## hexagonal TiCuLa3S7 (#173)
SevenNet-0 (machine-learned potential) results
unit cell volume: 554.9 Å³
number of formula units Z: 2

## monoclinic Fe5CoO8 (#13)
r²SCAN+U results
unit cell volume (Z = 2): 298.2 Å³